Calculated properties

* ScMnPt2 (Pmmm): r2SCAN volume of the unit cell 65.12 Å³, number of formula units Z 1
* LaAuO3 (Pm-3m): MS-PBEl volume of the unit cell 71.24 Å³, number of atoms in the cell 5, volume per atom 14.25 Å³
* Li8Pb5 (I4/mmm): PBE volume of the unit cell 548.1 Å³, number of atoms in the cell 26
* RbLiFe2O4 (P21/c): r2SCAN+U volume of the unit cell 497.9 Å³, number of formula units Z 4
* PbO (C2/c): r2SCAN+rVV10 volume of the unit cell 1523 Å³, number of atoms in the cell 80
* ordered In0.8Ga0.2P0.2As0.8 (I-4m2): PBEsol volume of the unit cell (20 atoms) 530.3 Å³
* ordered In0.4Ga0.4Al0.2P0.2As0.8 (Cm): r2SCAN volume of the unit cell 487.3 Å³, number of atoms in the cell 20
* perovskite KZnF3 (Pm-3m): r2SCAN volume of the unit cell (5 atoms) 66.43 Å³
* zinc-blende GaN: GFN1-xTB (tight binding) volume of the unit cell (8 atoms) 103.3 Å³
* Mg3Cu4O7 (R3m): MACE-MPA-0 (machine-learned potential) volume of the unit cell (hexagonal axes) 501.6 Å³, number of formula units Z 3
* K2AmP4O12 (I-4): r2SCAN volume of the unit cell (Z = 2) 563.9 Å³, volume per atom 14.84 Å³
* In2GaP2Sb (Cm): SevenNet-l3i5 (machine-learned potential) volume of the unit cell (Z = 2) 329.3 Å³, volume per atom 27.44 Å³